Simulation summary

MgMnV₂O₆ (Cm) / r²SCAN+U / mean combined spin moment of each Mn atom and the polarization it induces 5 Bohr magnetons
La₃YSc₄O₁₂ (Pm), holes / HSE06 + SOC / S (900 K, doping 1e+18 cm⁻³) 835 μV K⁻¹ / S (900 K, doping 1e+19 cm⁻³) 637 μV K⁻¹ / S (900 K, doping 1e+20 cm⁻³) 439 μV K⁻¹ / S (900 K, doping 1e+21 cm⁻³) 243 μV K⁻¹
Ho2ReO5 (I4/m) / hybrid DFT (HSE06) (remark: 4f levels left out) / theoretical energy band gap 1.96 eV
BaBe2Si2O7 (Pmn21) / DFT (r2SCAN) / Raman shift of the strongest line 960 1/cm / percent of the area under the Raman spectrum due to the strongest band 14 / differential Raman cross section per unit volume of the strongest line 10 ×10⁻⁹ per cm per sr / spectrally integrated Raman efficiency (all bands) 74 ×10⁻⁹ per cm per sr / average high-frequency dielectric constant ε_∞ 2.90
Ca3V2O8 (C2/m) / hybrid DFT (HSE06) / electronic contribution to the dielectric constant 3.50 / refractive index 1.87 / birefringence δ 0.057 / normal-incidence reflectivity from ε_∞ 0.092 / electronic polarisability 18.2 Å³ per formula unit; vs lab value: Ca3V2O8 (R3c): refractive index = 1.89 (single crystal, about 2% Nd)
InAl3P4 (P-43m), In 3d core level, reference: indium, in space group 139 / DFT (r2SCAN) / binding energy with respect to the top of the valence band 443.44 eV / core-level shift (CLS) -0.46 eV / initial-state core-level shift -1.13 eV / relaxation contribution to the binding energy shift 0.66 eV
Ba₅Zn₄Ga (P4/mmm) / DFT (r2SCAN) / 11 component of the elastic stiffness tensor in Voigt notation 41.9 GPa / 12 component of the elastic stiffness tensor in Voigt notation 14.7 GPa / 13 component of the elastic stiffness tensor in Voigt notation 15.3 GPa / 33 component of the elastic stiffness tensor in Voigt notation 41.2 GPa / 44 component of the elastic stiffness tensor in Voigt notation 19.2 GPa / 66 component of the elastic stiffness tensor in Voigt notation 19.4 GPa
Fe₃InSn₅ (P6/mmm) / DFT (r2SCAN) / width of the energy range where the principal components of Re ε differ in sign 0.00 eV / average interband contribution to Im(ε) in the 800–2500 nm range 44
Sr₂HfS₄ (Pbam), (100) slab, thickness t = 7.3 Å / DFT (r2SCAN) / surface electron affinity (EA) 3.10 eV
Zr₃InC₂ MAX phase / DFT (r2SCAN) / E_F-referenced center of mass of the occupied C 2p partial DOS -3.00 eV
Mg₂Mn₁₂P₇ (P-6) / DFT (r2SCAN) / Mn 3d PDOS at E_F (states/eV/Mn atom) 0.42 / P 3p PDOS at E_F (states/eV/P atom) 0.094
Bi₂In₂Se₅ (P-3m1) / hybrid DFT (HSE06) / theoretical E_g (with SOC) 0.00 eV